| crystal | space group | case | method | remark | result |
|---|---|---|---|---|---|
| Sc-Zr-Ir compound ScZr5Ir6 | C2/m, no. 12 | - | r²SCAN | - | field gradient Vzz (Sc) -1.52 ×10²¹ V/m²; field gradient's asymmetry (Sc) 0.17; quadrupole coupling size (Sc) 8.10 MHz; highest NQR line (Sc) 1.73 MHz |
| Pt3TeSSe4 | P3m1, no. 156 | biaxial ε_∥ = +2%, (0001) plane | r2SCAN+D3(BJ) | - | lattice constant a 3.829 Å; lattice constant c 14.93 Å; density 9.294 g/cm³; mean distance to the nearest neighbour 2.537 Å; shortest distance from S to its first shell of neighbours 2.499 Å; longest distance from S to its first shell of neighbours 2.499 Å |
| Be2PN3 | Cmc21, no. 36 | Al replacing Be (Al_Be), at the chemical potential limit most favorable to the defect | r2SCAN with HSE06 band edges | - | formation energy with Fermi level in mid gap 0.91 eV |
| Ir-Al compound IrAl2 | Immm, no. 71 | in the unit cell of NiAl2 | LDA | - | density of states within about 0.2 eV of the Fermi level 0.297 states/eV per atom; mean Fermi velocity 5.861 10⁵ m/s |
| Ba2BiInO6 | Fm-3m | - | r2SCAN + spin-orbit coupling | The undoped crystal's own electrons and holes change the coefficient by 10 μV/K or more up to 10¹⁹ per cm³ at 300 K, up to 10²⁰ at 600 K and up to 10²¹ at 900 K, and the second set's often at heavier doping and lower temperature too. Those values, of which some even have their sign reversed, hang on the gap, and on giving electrons and holes the same relaxation time. r2SCAN usually makes a gap too narrow. HSE06 gives these bands a gap of 0.89 eV | undoped conductivity over relaxation time (300 K) 0.42 ×10¹⁸ per Ω m s; undoped conductivity over relaxation time (600 K) 2.4 ×10¹⁸ per Ω m s; undoped conductivity over relaxation time (900 K) 5.3 ×10¹⁸ per Ω m s |
| a-Ti3Zr2 | - | - | r²SCAN | a learned potential made the glass; some cells are partly ordered; this method failed its lab check | total thermal conductivity (100 K) 2.00 W/(m K); total thermal conductivity (150 K) 2.82 W/(m K); total thermal conductivity (200 K) 3.59 W/(m K); total thermal conductivity (250 K) 4.35 W/(m K); total thermal conductivity (400 K) 6.63 W/(m K); total thermal conductivity (500 K) 8.18 W/(m K) |
| Hf9GaGe4 | I4/mcm | (116) surface | r²SCAN | - | surface energy 2.00 J/m2 |
| RhPtCuSn | F-43m | - | r²SCAN | - | mean Bader charge (Rh) -0.43 e; mean Bader charge (Pt) -0.84 e; mean Bader charge (Cu) 0.29 e; mean Bader charge (Sn) 0.97 e |
| Sr-Pd-Li compound SrPd3Li2 | P6/mmm, no. 191 | - | PBEsol | - | calculated band gap 0.00 eV |
| Ag2PSe3 | P212121, no. 19 | I replacing Se (I_Se), at (0.21, 0.88, 0.74), Wyckoff 4a | r2SCAN with HSE06 band edges | - | emission width at 300 K (hole capture at charge -1) 0.27 eV |
| WP2O7 | P21, no. 4 | - | HSE06 | - | sizes of the largest moments within atomic spheres (W) 0.94 μB |
| molybdenum manganese iridium germanide MoMnIrGe | F-43m, no. 216 | - | r²SCAN | - | unscreened plasma energy of free electrons 2.81 eV; lowest plasmon 22.16 eV; sunlight absorbed by an opaque piece 47 %; daylight through a 10 nm film 13 %; mean interband ε2 from 800 to 2500 nm 16 |
| Nb-Cr-Ir compound Nb2Cr3Ir | P63/mmc, no. 194 | - | r²SCAN | - | calculated band gap with spin-orbit coupling 0.00 eV |
| Ru2LaSiAs | I4mm, no. 107 | - | r²SCAN | - | resistivity times mean free path along worst axis 24.1 ×10⁻¹⁶ Ω m² |
| C38H24Co2N6O10 | P-1, no. 2 | - | r2SCAN+rVV10 | - | electron effective mass 6.80 m_e |
| Pt-Ag compound PtAg5 | Cmmm, no. 65 | - | r²SCAN | - | interband ε2 (0.5 eV) 82; interband ε2 (0.75 eV) 56; interband ε2 (1 eV) 18; interband ε2 (1.25 eV) 11; interband ε2 (1.5 eV) 7.8; interband ε2 (2 eV) 8.8 |
| monolayer BiOI on In(101) | - | - | r2SCAN+rVV10 with HSE06 band edges | this method failed a lab check: a barrier's change between two contacts, against spectra | hole barrier 2.47 eV |
| Al2CO | Pna21, no. 33 | - | r²SCAN | - | elastic constant (C44) 87.4 GPa; elastic constant (C55) 93.7 GPa; elastic constant (C66) 77.9 GPa |
| Ca-Au-Bi compound Ca2AuBi | Fm-3m, no. 225 | - | SOGGA | - | lowest optical phonon at the zone centre (negative if imaginary) 37.08 cm⁻¹ |
| AlSrLiF6 (LiSAF) | - | - | r²SCAN | - | bulk modulus 66 GPa |
| Pb3Nb2TiO9 | P-3m1 | - | MACE-MPA-0 (machine-learned potential) | - | elastic constant C44 59.53 GPa; Poisson's ratio (Hill average) 0.351; longitudinal speed of sound in a polycrystal 5.378 km/s; transverse speed of sound in a polycrystal 2.576 km/s; elastic Debye temperature 361.9 K |
| Ba-Zn compound Ba3Zn11 | Immm, no. 71 | - | r²SCAN | - | interband ε2 (3 eV) 10; interband ε2 (5 eV) 3.5 |
| potassium iridium oxide K3IrO5 | P3121, no. 152 | - | HSE06 | - | sizes of the largest moments within atomic spheres (Ir) 0.65 μB; sizes of the largest moments within atomic spheres (O) 0.37 μB |
| La-Pt-Ga compound La4PtGa3 | Pmm2, no. 25 | - | r²SCAN | - | nearest neighbours (Ga–Ga) 2.67 Å; nearest neighbours (Pt–Ga) 2.67 Å; nearest neighbours (La–Pt) 3.00 Å; nearest neighbours (La–Ga) 3.17 Å |
| hafnium titanium molybdenum nitride HfTiMo2N2 | Pm, no. 6 | - | r²SCAN | - | formation energy -0.98 eV/atom |
| Re2K4OCl10 | I4/mmm, no. 139 | - | r2SCAN+rVV10 | - | calculated band gap 1.51 eV |
| Ni-Pt-Ag compound Ni2Pt3Ag | P4/mmm, no. 123 | - | r²SCAN | - | shear modulus 72.7 GPa; Young's modulus 195 GPa; Poisson ratio 0.34; density 15.9 g/cm³; hydrostatic bulk modulus 202 GPa; universal anisotropy index 0.46 |
| Hf-Fe-Ir compound Hf2Fe3Ir | P63/mmc, no. 194 | - | r²SCAN | - | resistivity times mean free path along worst axis 19.3 ×10⁻¹⁶ Ω m² |
| Sc2SbAsO6 | R3m, no. 160 | +1.6% biaxial strain parallel to (10-10), zero out-of-plane strain | HSE06 | - | calculated smallest direct gap 5.248 eV; energy relative to the unstrained cell 4.359 meV/atom; mean in-plane stress, positive in tension 2.876 GPa |
| Sc-Cd-In compound Sc3Cd2In | P4/mmm, no. 123 | - | PBEsol | - | density of states within about 0.2 eV of the Fermi level 0.998 states/eV per atom |
| BaNpO2(PO4)·H2O | P21/c, no. 14 | - | r2SCAN+U | - | electrons per atom (filled shells, H 1s) 0.3; band centre from the valence band top (filled shells, H 1s) -7.75 eV; electrons per atom (filled shells, P 3p) 1.1; band centre from the valence band top (filled shells, P 3p) -5.79 eV; electrons per atom (filled shells, O 2p) 4.9; band centre from the valence band top (filled shells, O 2p) -3.45 eV |
| TlTaTeO6 | P312 | - | HSE06 | - | calculated band gap 2.83 eV |